DFT results

Crystal	Symmetry	System	Theory	Remark	Volume [Å³ per atom]
Co2MnY2	Immm, #71	-	r2SCAN meta-GGA	-	18.8
C14 Mn2Sc	P6_3/mmc, #194	-	r2SCAN+D3	-	16.4
LiMnCl3	R-3	-	SevenNet-0 (machine-learned potential)	-	21.1
Rb2Po	Fm-3m, #225	-	r2SCAN+rVV10	-	54.0
Cu2GeSe2Te	Imm2, #44	-	DFT (PBEsol)	-	22.7
Sn3MgBa4O12	Im-3m, #229	-	r2SCAN meta-GGA	-	14.2
Ti2MgN	C2/m, #12	-	PET-OMat-S (machine-learned potential)	doubtful	14.7
Rh2LiSb	Fm-3m, #225	-	r2SCAN+rVV10	-	14.3
Sc6GeTe5	C2/m, #12	-	DFT (PBEsol)	-	23.8
PtRh2Cu	I-4m2, #119	-	DFT (PBEsol)	-	13.4
Sr2Cu2O5	Pbam	-2.4% uniaxial strain along [100]	PET-OMAD-S (machine-learned potential)	-	12.0
MnCo2SiO6	R3, #146	-	r2SCAN+U	-	9.3
Bi2FeO6	P321	-	r2SCAN+U	-	12.9
NiTb6Br10	P-1, #2	-	r2SCAN+rVV10	-	30.5
LiICl	P1, #1	-	HSE06 hybrid DFT	-	32.2
Sr2Mg3O5	Immm	+1.6% uniaxial strain along [001]	SevenNet-l3i5+D3(BJ) (machine-learned potential)	-	13.1
C17H9F4N	P-1, #2	-	r2SCAN+rVV10	-	9.7
MgSe	R3m, #160	-	r2SCAN meta-GGA	-	26.2
BiNaRbCs	P6_3mc, #186	-	r2SCAN+rVV10	-	44.7
Co13La3B2	P6/mmm, #191	-	r2SCAN meta-GGA	-	13.5
HfPt2Se4Te2	Cm	-	rev-vdW-DF2	-	24.2
SnGe2C4Si	I-4	-	r2SCAN meta-GGA	-	12.4
ordered Sc0.5Al0.5N	I4_1/amd, #141	under biaxial strain of +1.5% in the (001) plane	PET-OMAD-S (machine-learned potential)	-	10.1
RbCaSbBr6	P312	-	r2SCAN+rVV10	-	37.5
Sc3Se4	C2/m, #12	-	r2SCAN+rVV10	-	22.6
Pd5MgP	P4/mmm, #123	-	r2SCAN meta-GGA	-	15.1
IrLa6Se5	C2/m, #12	-	r2SCAN+rVV10	-	28.3
ordered Sn0.75Si0.25	Imm2, #44	under 0.5 GPa	GFN1-xTB (tight binding)	doubtful: this method may have relaxed the cell to another structure than the given one	28.9
Ru2CeAs2	I4/mmm, #139	under biaxial strain of +2% in the (001) plane	PET-OMat-S (machine-learned potential)	-	18.7
ordered K0.75Rb0.25Cl	Cmmm, #65	-	optB88-vdW	-	31.6
HfSc3Ta4Ga4	I4mm	-	HSE06 hybrid DFT	-	19.3
Sn2La2Ge	Cmcm, #63	-	r2SCAN meta-GGA	-	29.4